DFT results

Task: estimate the r²SCAN result for ZnMg2N2 (C2/m) (at a temperature of 300 K).
Answer: lattice thermal conductivity (k_L) 8.7 W/(m K), lattice thermal conductivity without isotope scattering 8.9 W/(m K), κ_lat (grain size 100 nm) 4.7 W/(m K), lattice thermal diffusivity (D_lat) 3.6 mm²/s, constant-volume volumetric heat capacity ρc_v 2.39 MJ/(m³ K) and C_v-weighted anharmonic phonon linewidth as % of frequency 2.4

Task: estimate the r2SCAN+rVV10 result for C16H12CdN10O6 (P-1).
Answer: effective hole mass along a direction 10° from the a axis 5.5 m_0 and m_h* at 4° from [01−1] 14 m_0